## Sc2HfSi2 [P4/mbm, #127]
r2SCAN meta-GGA results
reflectance trough wavelength: 710 nm
dip reflectivity R_dip: 41 %

## ordered ScTe0.5Se0.5 [R-3m, #166]
r2SCAN meta-GGA results
reflectance trough wavelength: 480 nm
dip reflectivity R_dip: 20 %

## Mn2CrAl [P4/mmm, #123]
r2SCAN meta-GGA results
reflectance trough wavelength: 610 nm
dip reflectivity R_dip: 46 %

## W2MoAl4Ge2 [C2, #5]
r2SCAN meta-GGA results
reflectance trough wavelength: 490 nm
dip reflectivity R_dip: 41 %

## SrAgGe2 [P21/m, #11]
r2SCAN meta-GGA results
reflectance trough wavelength: 650 nm
dip reflectivity R_dip: 40 %

## AgZn6Al [P4/mmm]
r2SCAN meta-GGA results
reflectance trough wavelength: 440 nm
dip reflectivity R_dip: 74 %

## La6Mg23Ru [Fm-3m, #225]
r2SCAN meta-GGA results
reflectance trough wavelength: 430 nm
dip reflectivity R_dip: 62 %

## InTe3 [Cmcm]
r2SCAN+rVV10 results
reflectance trough wavelength: 480 nm
dip reflectivity R_dip: 55 %

## ScTi2Ni2 [P4/mbm, #127]
r2SCAN meta-GGA results
reflectance trough wavelength: 440 nm
dip reflectivity R_dip: 48 %

## CoNi2AuN [P4/mmm]
r2SCAN meta-GGA results
reflectance trough wavelength: 460 nm
dip reflectivity R_dip: 38 %

## TlNiO3 [Pnma, #62]
r2SCAN+U results
reflectance trough wavelength: 520 nm
dip reflectivity R_dip: 22 %

## Sr2RhGa [R3m, #160]
r2SCAN+rVV10 results
reflectance trough wavelength: 480 nm
dip reflectivity R_dip: 48 %